r2SCAN with HSE06 band edges run on CaFe2O4-type strontium yttrium oxide, point defect Y_Sr (remark: further charges may be stable) finished: unpaired electrons (charge +1) = 0.00, unpaired electrons (charge 0) = 1
r2SCAN with HSE06 band edges run on Sr2V2O7 (C2/m), F on O's site, site 4i at 0.37 0 0.71 (remark: further charges may be stable) finished: unpaired electrons (charge +1) = 0.00, unpaired electrons (charge 0) = 1
r2SCAN with HSE06 band edges run on Ba₂Ti₄O₉F₂ (C2/m), point defect Vac_F (remark: further charges may be stable) finished: unpaired electrons (charge +1) = 0.00, unpaired electrons (charge 0) = 1
r2SCAN with HSE06 band edges run on ordered Ga₀.₂₅Al₀.₇₅N (P-43m), point defect Fe_Ga finished: unpaired electrons (charge +2) = 3, unpaired electrons (charge +1) = 4, unpaired electrons (charge 0) = 5, unpaired electrons (charge -1) = 4
r2SCAN with HSE06 band edges run on ceria (cerium dioxide) (Fm-3m), point defect Moᵢ (remark: further charges may be stable) finished: unpaired electrons (charge +6) = 0.00, unpaired electrons (charge +4) = 2, unpaired electrons (charge +3) = 1, unpaired electrons (charge +2) = 0.00
r2SCAN with HSE06 band edges run on YNbO4 (C2/m), O vacancy, site 4i at 0.13 0 0.97 (remark: further charges may be stable; By its imaginary polar vibration the perfect crystal would distort at 0 K, and these numbers are for the undistorted form) finished: unpaired electrons (charge +2) = 0.00, unpaired electrons (charge +1) = 1, unpaired electrons (charge 0) = 2
r2SCAN with HSE06 band edges run on Ba(NO₃)Cl (Pnma), point defect K_Ba (remark: further charges may be stable) finished: unpaired electrons (charge 0) = 1, unpaired electrons (charge -1) = 0.00
r2SCAN with HSE06 band edges run on monoclinic zinc tungstate, point defect C_O, Wyckoff position 4g (0.28, 0.39, 0.06) (remark: further charges may be stable) finished: unpaired electrons (charge +4) = 0.00, unpaired electrons (charge +2) = 0.00, unpaired electrons (charge -1) = 1, unpaired electrons (charge -2) = 0.00
r2SCAN with HSE06 band edges run on Sr3WN4 (Pmn21), C on N's site, site 4b at 0.2 0.69 0.55 (remark: further charges may be stable) finished: unpaired electrons (charge +3) = 0.00, unpaired electrons (charge 0) = 1, unpaired electrons (charge -1) = 0.00
r2SCAN with HSE06 band edges run on MgMoO₄·H₂O (P-1), point defect Mn_Mg finished: unpaired electrons (charge +2) = 3, unpaired electrons (charge +1) = 4, unpaired electrons (charge 0) = 5
r2SCAN with HSE06 band edges run on CuBSeS (Cc), point defect Mn_Cu finished: unpaired electrons (charge +1) = 5, unpaired electrons (charge 0) = 4, unpaired electrons (charge -2) = 0.00, unpaired electrons (charge -3) = 1
r2SCAN with HSE06 band edges run on karrooite (MgTi2O5) (Cmcm), Mg vacancy finished: unpaired electrons (charge +3) = 1, unpaired electrons (charge +2) = 2, unpaired electrons (charge +1) = 1, unpaired electrons (charge 0) = 0.00, unpaired electrons (charge -2) = 0.00